Calculated properties

Within r2SCAN, Ba5Sb (C2/m) is found to have a magnetisation of 0.010 T and a spin polarisation at Fermi level of -5 %.
Within r2SCAN+U+rVV10, RbV2Br6 (C2/m) is found to have a magnetisation of 0.20 T and a spin polarisation at Fermi level of 100 %.
Within r2SCAN+U+rVV10, the potassium strontium cobalt chloride KSrCoCl₅ (C2/c, monoclinic) is found to have a magnetisation of 0.14 T.
Within r2SCAN, Mn₃NiIr₁₂ intermetallic (P4/mmm, tetragonal) is found to have a magnetisation of 0.009 T and a spin polarisation at Fermi level of 17 %.
Within r2SCAN+U+rVV10, C8H8Cu3Na2O16 (P-1) is found to have a magnetisation of 0.028 T.
Within r2SCAN+U+rVV10, the nickel iron chloride NiFeCl₅ (C2/c, monoclinic) is found to have a magnetisation of 0.21 T.
CoRh₂Pt₅ intermetallic (Fmmm, orthorhombic) was studied in r2SCAN, where its magnetisation equals 0.62 T and its spin polarisation at Fermi level equals -15 %.
Within r2SCAN+U, the gadolinium iron oxide Gd₃FeO₆ (Cmc2₁, orthorhombic) is found to have a magnetisation of 0.75 T.